Calculated properties

At the DFT-PBEsol level, Sr2CuIn3 in Cm shows a lowest zone-center optical phonon frequency (negative if imaginary) of 59.79 cm^-1, an e-ph coupling constant of 0.649 and a mean free path of electrons at room temperature of 4.531 nm.

According to DFT-PBEsol, LiTi3 in P4/mmm has a lowest zone-center optical phonon frequency (negative if imaginary) of 133.3 cm^-1.

At the MACE-MPA-0 (machine-learned potential) level, GePb2Se2Te in P3m1 shows a lowest zone-center optical phonon frequency (negative if imaginary) of 40.31 cm^-1.

According to MACE-MPA-0 (machine-learned potential), O2P2Se in I4/mmm has a lowest zone-center optical phonon frequency (negative if imaginary) of -377.1 cm^-1.

At the MACE-MPA-0 (machine-learned potential) level, Ga3In2O3P3 in Pmm2 shows a lowest zone-center optical phonon frequency (negative if imaginary) of -68.85 cm^-1.

At the N12 level, Al5As4B2Sb3 in R3m shows a lowest zone-center optical phonon frequency (negative if imaginary) of 36.57 cm^-1.

At the DFT-r2SCAN level, Ir2La2Ni in Immm ((001)-plane biaxial strain: +3%) shows a lowest zone-center optical phonon frequency (negative if imaginary) of 60.53 cm^-1.

According to SevenNet-0 (machine-learned potential), ZrPtAl in P-62m has a lowest zone-center optical phonon frequency (negative if imaginary) of 49.58 cm^-1.

At the DFT-HSE06 level, AlI4Li in I-4 ((100)-plane biaxial strain: -1%) shows a lowest zone-center optical phonon frequency (negative if imaginary) of 25.26 cm^-1.

At the rev-vdW-DF2 level, As2Ir2Sr in I4/mmm shows a lowest zone-center optical phonon frequency (negative if imaginary) of 86.34 cm^-1.

According to DFT-r2SCAN, Al5AsP2Sb2 in R3m ((0001)-plane biaxial strain: -1%) has a lowest zone-center optical phonon frequency (negative if imaginary) of 44.42 cm^-1.

At the DFT-r2SCAN level, A15 Nb3Rh ((001)-plane biaxial strain: +0.75%) shows a lowest zone-center optical phonon frequency (negative if imaginary) of 106.0 cm^-1.

According to r2SCAN+D3(BJ), PtS3SeTi in P3m1 ((0001)-plane biaxial strain: -1.6%) has a lowest zone-center optical phonon frequency (negative if imaginary) of 33.30 cm^-1.

According to DFT-r2SCAN, CdMg4O6Zn in C2/m has a lowest zone-center optical phonon frequency (negative if imaginary) of 115.6 cm^-1, a relative permittivity εr (electronic contribution, averaged over directions) of 3.611 and a n∞ (orientational average) of 1.900.

At the PET-MAD-S 1.6 (machine-learned potential) level, As4C2ClFLa2 in Pm shows a lowest zone-center optical phonon frequency (negative if imaginary) of -52.81 cm^-1.

According to vdW-DF2, As2Hg3I2 in C2/m (at 1 gigapascals) has a lowest zone-center optical phonon frequency (negative if imaginary) of 20.83 cm^-1.

According to DFT-PBEsol, Ge3O8Si in P-4 (ε_biax = +2.4% in the (001) plane, all other strains zero) has a lowest zone-center optical phonon frequency (negative if imaginary) of 39.22 cm^-1.

At the DFT-PBEsol level, AlInSc in F-43m shows a lowest zone-center optical phonon frequency (negative if imaginary) of 168.2 cm^-1, an e-ph coupling constant of 0.342 and a mean free path of electrons at room temperature of 5.188 nm.

According to PET-MAD-S 1.6 (machine-learned potential), HfNi6Sc3Zr2 in C2/m ((001)-plane biaxial strain: -1%) has a lowest zone-center optical phonon frequency (negative if imaginary) of 23.74 cm^-1.

According to DFT (LDA), CdPt3 in Pm-3m (ε_biax = +1.6% in the (001) plane, all other strains zero) has a lowest zone-center optical phonon frequency (negative if imaginary) of 103.3 cm^-1.

At the MACE-MPA-0 (machine-learned potential) level, NiRu2Ti in P4/mmm shows a lowest zone-center optical phonon frequency (negative if imaginary) of 97.75 cm^-1.

At the SevenNet-0+D3(BJ) (machine-learned potential) level, CaI4Sr in P2/m ((100)-plane biaxial strain: +2%) shows a lowest zone-center optical phonon frequency (negative if imaginary) of 28.32 cm^-1.

At the DFT-HSE06 level, Cd3Pt4Zn in I4/mmm shows a lowest zone-center optical phonon frequency (negative if imaginary) of 69.99 cm^-1.

According to DFT-r2SCAN, L12 Co3Pt has a lowest zone-center optical phonon frequency (negative if imaginary) of 124.5 cm^-1.